Crystal; Symmetry; Theory; Result
DyMg₂Cr₃S₈; R-3m, no. 166; r2SCAN+rVV10; "volume of the unit cell (hexagonal axes) 840.0 Å³; number of formula units Z 3"
Cr₉(PO₄)₈; P-1, no. 2; r2SCAN+U; "volume of the unit cell 594.9 Å³; number of atoms in the cell 49; volume per atom 12.14 Å³"
KCsLiVTe₄; I-4, no. 82; DFT-PBEsol; volume of the unit cell (16 atoms) 596.8 Å³
SrPb3Ge2Se8; C2; DFT-r2SCAN; "volume of the unit cell 809.9 Å³; number of formula units Z 2"
Nb₅Cu; P2/m, no. 10; DFT-r2SCAN; "volume of the unit cell 102.1 Å³; number of formula units Z 1"
Cu6MgAl; P-6m2; rMS-RPBEl; volume of the unit cell (Z = 1) 100.6 Å³
K₃CuO₂; Ibam, no. 72; DFT-r2SCAN; volume of the unit cell (24 atoms) 474.4 Å³
kagome CsTi₃Bi₅; -; DFT-r2SCAN; "volume of the unit cell 284.3 Å³; number of formula units Z 1"